Calculated properties

Bi$_{3}$SeS$_{2}$I$_{3}$ (P6$_{3}$cm, hexagonal) was studied in r2SCAN+D4, where its magnetic moment equals 0.00 μB per formula unit.
Within DFT (r2SCAN), ZrFe2Co2Al8 (P4/nmm) is found to have a magnetic moment per formula unit of 0.00 μB.
Ca$_{6}$Bi$_{2}$S$_{3}$ (C2/m, monoclinic) was studied in r2SCAN+rVV10, where its net magnetic moment equals 0.00 μB/formula unit.
NbMnP (Pnma, orthorhombic) was studied in DFT (r2SCAN) (remark: other calculations of this phase find no net moment), where its magnetic moment equals 1.98 μB per formula unit.
Within r2SCAN+rVV10, K$_{2}$NaInAs$_{2}$ (Ibam, orthorhombic) is found to have a total magnetic moment of 0.00 μB/formula unit.
Ti$_{2}$TaAlIr$_{4}$Co$_{8}$ (Fmm2, orthorhombic) was studied in DFT (PBEsol) (remark: another spin order may be lower), where its net moment per formula unit equals 2.51 μB.
Within DFT (r2SCAN), ZrTi$_{2}$Zn (P4/mmm, tetragonal) is found to have a total magnetic moment of 0.00 μB per formula unit.
GdNi$_{2}$Pd$_{2}$In (Imm2, orthorhombic) was studied in PBEsol+SOC (remark: another spin order may be lower), where its magnetic moment equals 6.92 μB per formula unit.